According to r2SCAN, SrMg4Pt (space group Pmma) has a C11 of 59.2 GPa, a C12 of 34.7 GPa, a C13 of 26.4 GPa, a C22 of 68.1 GPa, a C23 of 29.9 GPa and a C33 of 58.2 GPa. According to r2SCAN+U, PbFe3(P2O7)2 (space group P21/c) has a C46 of -2.3 GPa. At the r2SCAN level, Sc2IrPt3Si4 (space group P-4m2) shows a C11 of 253 GPa, a C12 of 143 GPa, a C13 of 157 GPa, a C33 of 267 GPa, a C44 of 59.8 GPa and a C66 of 101 GPa. According to r2SCAN, strontium aluminate (SrAl2O4) (space group C2) has a C46 of 3.3 GPa. According to r2SCAN, Ta2AlB (space group P63/mmc) has a C11 of 343 GPa, a C12 of 93.8 GPa, a C13 of 117 GPa, a C33 of 292 GPa and a C44 of 153 GPa. According to r2SCAN, NbCuGeSi (space group P4/nmm) has a C11 of 285 GPa, a C12 of 111 GPa, a C13 of 102 GPa, a C33 of 253 GPa, a C44 of 106 GPa and a C66 of 123 GPa. According to r2SCAN, Zr5GaSn3 (space group P63/mcm) has a C11 of 225 GPa, a C12 of 74.1 GPa, a C13 of 57.0 GPa, a C33 of 212 GPa and a C44 of 72.0 GPa. At the r2SCAN+rVV10 level, Ca3SbP (space group Cmcm) shows a C44 of 30.2 GPa, a C55 of 19.5 GPa and a C66 of 31.5 GPa.